Calculations on tetragonal Sr$_2$Pd$_4$Ga$_3$Al in P$\bar{4}$m2 with DFT (r2SCAN) yield a number of 4d electrons per palladium atom in filled states of 9.4, a DOS-weighted average of E − E$_F$ over occupied Pd 4d states of -3.44 eV, a number of 4s electrons per gallium atom in filled states of 1.3, a DOS-weighted average of E − E$_F$ over occupied Ga 4s states of -6.52 eV, a number of 4p electrons per gallium atom in filled states of 2.3 and a DOS-weighted average of E − E$_F$ over occupied Ga 4p states of -2.70 eV.
Calculations on CaCo5Si3 in Cmcm with DFT (r2SCAN) yield a number of 3d electrons per cobalt atom in filled states of 7.9, a DOS-weighted average of E − E$_F$ over occupied Co 3d states of -2.47 eV, a number of 3p electrons per silicon atom in filled states of 3.2 and a DOS-weighted average of E − E$_F$ over occupied Si 3p states of -3.85 eV.